Calculated properties

ordered BeSn0.5Ge0.5P2 (No. 82) by DFT (r2SCAN) => elastic stiffness C11 145 GPa, elastic stiffness C12 54.3 GPa, elastic stiffness C13 53.2 GPa, elastic stiffness C33 147 GPa, elastic stiffness C44 74.4 GPa, elastic stiffness C66 75.7 GPa